Calculated properties

Formula; Space group; System; Theory; Remark; Result
CrNaCs2H6; P-3m1; -; r²SCAN; -; "shear modulus 7.3 GPa; Young's modulus 18.0 GPa; Poisson ratio 0.24; density 2.94 g/cm³; hydrostatic bulk modulus 11.6 GPa; universal anisotropy index 2.9"
USi3; Pm-3m; -; r²SCAN; -; "largest atomic moment 1.07 μB; magnetisation 0.00 T; size of the spin polarisation at Fermi level 0.00 %; lead of parallel spins over the best other order -34 meV per magnetic atom"
Pu3AlTl2O12; C2/m; -; r²SCAN; -; volume 16.6 Å³/atom
PuBiCs2O6; Fm-3m; -; r2SCAN+U; -; "calculated least direct gap 1.76 eV; calculated band gap with spin-orbit coupling 0.92 eV"
La2OTe2; Ibam; -; r2SCAN + SOC; The undoped crystal's own electrons and holes change the coefficient by 10 μV/K or more up to 10¹⁸ per cm³ at 600 K and up to 10¹⁹ at 900 K, and the second set's often at heavier doping and lower temperature too. Those values, of which some even have their sign reversed, hang on the gap, and on giving electrons and holes the same relaxation time. r2SCAN usually makes a gap too narrow. HSE06 gives these bands a gap of 0.59 eV; "undoped Seebeck coefficient (c, 300 K) 59 μV/K; undoped Seebeck coefficient (c, 600 K) 13 μV/K; undoped Seebeck coefficient (c, 900 K) -11 μV/K"
V4CuS8; F-43m; -; r²SCAN; -; "mean Bader basin volume (Cu) 13.1 Å³; mean Bader basin volume (V) 9.0 Å³; mean Bader basin volume (S) 22.2 Å³"
Zn3Au9Y; C2/m; -; r²SCAN; -; "mean Bader basin volume (Y) 15.6 Å³; mean Bader basin volume (Au) 20.2 Å³; mean Bader basin volume (Zn) 11.2 Å³"
MoNb2Te6; C2/m; -; r2SCAN+rVV10; -; states at Fermi level with spin-orbit coupling 0.29 per eV per atom
SrPtIn; P213; (001) surface, 3.5 Å film; r2SCAN+SOC; doubtful: it includes the strain energy of another functional's geometry; surface energy 0.82 J/m2
Pnma Mg2SiO4(100) on P42/mmc PtS(110); -; -; r2SCAN+rVV10; -; "work of separation 1.41 J/m²; shortest distance across 2.21 Å; interface dipole -2.41 eV"
CoBaSeSO8; Cm; -; PBEsol+SOC; -; net magnetic moment 0.25 μB/atom
RuLuSr2O6; P2_1/c; -; r2SCAN + SOC; -; "magnetic anisotropy constant 0.12 MJ/m³; magnetic anisotropy energy 0.10 meV per magnetic atom"